Simulation summary

| Formula | Space group | Functional | Total spin moment [μB per formula unit] |
|---|---|---|---|
| tetragonal SnGe$_2$O$_6$ | P4$_2$/mnm | PBEsol | 0.00 |